Computed values

| formula | symmetry | method | result |
|---|---|---|---|
| tetragonal ordered Mg<sub>0.5</sub>Zn<sub>0.5</sub>Te | I-42d, tetragonal | the study of doping limits (r2SCAN+rVV10, against HSE06's band edges) | p-type pinning level E<sub>pin</sub> − E<sub>VBM</sub> -0.07 eV; n-type doping limit below the CBM 0.51 eV; larger of the n-type and p-type doping limits 0.51 eV |
| tetragonal AgMgGaTe<sub>3</sub> | I-42d, tetragonal | the study of doping limits (r2SCAN+rVV10, against HSE06's band edges) | p-type pinning level E<sub>pin</sub> − E<sub>VBM</sub> 0.42 eV; n-type doping limit below the CBM 0.63 eV |
| scheelite-type PbWO<sub>4</sub> | - | the study of doping limits (r2SCAN, against HSE06's band edges) | p-type pinning level E<sub>pin</sub> − E<sub>VBM</sub> 1.11 eV; n-type doping limit below the CBM 0.81 eV |
| Cs2TaVN4 | I-4 | the study of doping limits (r2SCAN+rVV10, against HSE06's band edges) | p-type pinning level E<sub>pin</sub> − E<sub>VBM</sub> -0.23 eV; n-type doping limit below the CBM -0.69 eV; larger of the n-type and p-type doping limits -0.23 eV |
| trigonal BaMg<sub>2</sub>Sb<sub>2</sub> | P-3m1, trigonal | the study of doping limits (r2SCAN+rVV10, against HSE06's band edges) | p-type pinning level E<sub>pin</sub> − E<sub>VBM</sub> -0.14 eV; n-type doping limit below the CBM -0.55 eV; lower of the two doping limits, each measured into the gap from its band edge -0.55 eV |